DFT results

BaMgLa2O5 [Immm] | DFT (PBEsol) | transverse speed of sound in a polycrystal: 2.959 km/s | elastic Debye temperature: 396.7 K
K3RbSr4Bi4 [I4mm] | MACE-MPA-0 (machine-learned potential) | transverse speed of sound in a polycrystal: 1.145 km/s | elastic Debye temperature: 106.9 K
Sr2ZnHg3Al4 [Amm2] | PET-OMAD-S (machine-learned potential) | transverse speed of sound in a polycrystal: 1.990 km/s | elastic Debye temperature: 235.4 K
Ag2AlGaS3Te [P1] | MACE-MPA-0 (machine-learned potential) | transverse speed of sound in a polycrystal: 1.873 km/s | elastic Debye temperature: 216.7 K
NbNO [I4_1md] | DFT (PBEsol) | transverse speed of sound in a polycrystal: 3.446 km/s | elastic Debye temperature: 490.9 K
Ba2Sr2O3 [Cmm2] | MACE-MPA-0+D3(BJ) (machine-learned potential) | transverse speed of sound in a polycrystal: 1.475 km/s | elastic Debye temperature: 160.9 K
NiYScSiO6 [R3] | PET-OMat-S (machine-learned potential) | transverse speed of sound in a polycrystal: 3.894 km/s | elastic Debye temperature: 593.9 K
CaNiSi2 [P6_3/mmc] | hybrid DFT (HSE06) | transverse speed of sound in a polycrystal: 3.616 km/s | elastic Debye temperature: 462.5 K
MgCd3Se2Te2 [Cmm2] | DFT (r2SCAN) | transverse speed of sound in a polycrystal: 1.696 km/s | elastic Debye temperature: 180.1 K
Li2TlRhO4 [P2/m] | DFT (PBEsol) | transverse speed of sound in a polycrystal: 2.167 km/s | elastic Debye temperature: 328.4 K
SrBrCl [F-43m] | PET-OMAD-S (machine-learned potential) | transverse speed of sound in a polycrystal: 1.653 km/s | elastic Debye temperature: 178.4 K
Cu3AsS4 [Pc] | PET-OMAD-S (machine-learned potential) | transverse speed of sound in a polycrystal: 1.913 km/s | elastic Debye temperature: 246.7 K [lab value: Cu3AsS4 (phase not stated): transverse speed of sound 3.3 km/s (298 K, ultrasound)]